Simulation summary

r2SCAN+rVV10 gives rhombohedral Ga7Te10 [R32] (300 K) a κL of 1.2 W/mK, a lattice contribution to thermal conductivity in the isotopically pure limit of 1.2 W/mK, a lattice thermal conductivity including grain-boundary scattering (100 nm grains) of 0.65 W/mK, a thermal diffusivity of the lattice of 0.96 mm²/s, a constant-volume volumetric heat capacity ρc_v of 1.27 MJ/(m³ K) and an anharmonic phonon line width in % of frequency (heat-capacity-weighted average) of 1.1.

r²SCAN predicts that monoclinic SrMo2O4(AsO4)2 [P2_1/c] (600 K) has a κL of 1.1 W/mK, a lattice contribution to thermal conductivity in the isotopically pure limit of 1.1 W/mK, a lattice thermal conductivity including grain-boundary scattering (100 nm grains) of 1.1 W/mK, a thermal diffusivity of the lattice of 0.42 mm²/s, a constant-volume volumetric heat capacity ρc_v of 2.66 MJ/(m³ K) and an anharmonic phonon line width in % of frequency (heat-capacity-weighted average) of 5.7.

r²SCAN predicts that monoclinic Bi2MgPdO6 [P2_1/c] (600 K) has a κL of 2.0 W/mK, a lattice contribution to thermal conductivity in the isotopically pure limit of 2.0 W/mK, a lattice thermal conductivity including grain-boundary scattering (100 nm grains) of 1.7 W/mK, a thermal diffusivity of the lattice of 0.62 mm²/s, a constant-volume volumetric heat capacity ρc_v of 3.15 MJ/(m³ K) and an anharmonic phonon line width in % of frequency (heat-capacity-weighted average) of 7.1.

r²SCAN gives monoclinic BaSr3Zr4O12 [Pm] (300 K) a phononic part of the thermal conductivity for heat flow along the crystallographic a axis of 2.8 W/mK, a b-axis lattice thermal conductivity of 2.5 W/mK and a lattice thermal conductivity along [001] of 2.7 W/mK.

r²SCAN predicts that β-MnSe (300 K) has a κL of 13 W/mK, a lattice contribution to thermal conductivity in the isotopically pure limit of 13 W/mK, a lattice thermal conductivity including grain-boundary scattering (100 nm grains) of 5.4 W/mK, a thermal diffusivity of the lattice of 8.0 mm²/s, a constant-volume volumetric heat capacity ρc_v of 1.58 MJ/(m³ K) and an anharmonic phonon line width in % of frequency (heat-capacity-weighted average) of 1.7.

r²SCAN predicts that monoclinic AgZn2GaSe4 [Pm] (300 K) has a κL of 1.5 W/mK, a lattice contribution to thermal conductivity in the isotopically pure limit of 1.6 W/mK, a lattice thermal conductivity including grain-boundary scattering (100 nm grains) of 1.2 W/mK, a thermal diffusivity of the lattice of 0.93 mm²/s, a constant-volume volumetric heat capacity ρc_v of 1.65 MJ/(m³ K) and an anharmonic phonon line width in % of frequency (heat-capacity-weighted average) of 3.8.

r²SCAN predicts that triclinic AlVO4 [P-1] (300 K) has a κL of 8.1 W/mK, a lattice contribution to thermal conductivity in the isotopically pure limit of 8.1 W/mK, a lattice thermal conductivity including grain-boundary scattering (100 nm grains) of 4.8 W/mK, a thermal diffusivity of the lattice of 3.4 mm²/s, a constant-volume volumetric heat capacity ρc_v of 2.39 MJ/(m³ K) and an anharmonic phonon line width in % of frequency (heat-capacity-weighted average) of 1.3.

r²SCAN predicts that triclinic HfTi3O8 [P-1] (300 K) has a κL of 3.8 W/mK, a lattice contribution to thermal conductivity in the isotopically pure limit of 3.8 W/mK, a lattice thermal conductivity including grain-boundary scattering (100 nm grains) of 3.3 W/mK, a thermal diffusivity of the lattice of 1.3 mm²/s, a constant-volume volumetric heat capacity ρc_v of 2.96 MJ/(m³ K) and an anharmonic phonon line width in % of frequency (heat-capacity-weighted average) of 3.0.

r²SCAN predicts that rhombohedral TeO3 [R-3c] (600 K) has a κL of 26 W/mK, a lattice contribution to thermal conductivity in the isotopically pure limit of 27 W/mK, a lattice thermal conductivity including grain-boundary scattering (100 nm grains) of 17 W/mK, a thermal diffusivity of the lattice of 8.1 mm²/s, a constant-volume volumetric heat capacity ρc_v of 3.25 MJ/(m³ K) and an anharmonic phonon line width in % of frequency (heat-capacity-weighted average) of 1.6.

r²SCAN gives tolovkite (IrSbS) [P2_13] (600 K) a κL of 11 W/mK, a lattice contribution to thermal conductivity in the isotopically pure limit of 11 W/mK, a lattice thermal conductivity including grain-boundary scattering (100 nm grains) of 5.9 W/mK, a thermal diffusivity of the lattice of 4.9 mm²/s, a constant-volume volumetric heat capacity ρc_v of 2.16 MJ/(m³ K) and an anharmonic phonon line width in % of frequency (heat-capacity-weighted average) of 0.58.

r²SCAN predicts that Ra3In2O5Cl2 [I4/mmm] (at 300 K) has a κL of 2.2 W/mK, a lattice contribution to thermal conductivity in the isotopically pure limit of 2.2 W/mK, a lattice thermal conductivity including grain-boundary scattering (100 nm grains) of 1.7 W/mK, a thermal diffusivity of the lattice of 1.2 mm²/s, a constant-volume volumetric heat capacity ρc_v of 1.86 MJ/(m³ K) and an anharmonic phonon line width in % of frequency (heat-capacity-weighted average) of 4.1.

r2SCAN+rVV10 predicts that orthorhombic SrSnSe3 [Pnma] (300 K) has a κL of 1.7 W/mK, a lattice contribution to thermal conductivity in the isotopically pure limit of 1.7 W/mK, a lattice thermal conductivity including grain-boundary scattering (100 nm grains) of 1.4 W/mK, a thermal diffusivity of the lattice of 1.1 mm²/s, a constant-volume volumetric heat capacity ρc_v of 1.55 MJ/(m³ K) and an anharmonic phonon line width in % of frequency (heat-capacity-weighted average) of 2.0.